DFT results

Crystal & Space group & Case & Functional & Isotropic surface stress f (tensile positive) [N/m] \\
\hline
EuMgPb & Pnma & (101) surface, ending in Pb over Eu & DFT-r2SCAN & 0.6 \\
β-CuSe & - & (010)-oriented surface, Cu termination above half a plane of Se, 2 Cu and 2 Se & DFT-r2SCAN & 0.4 \\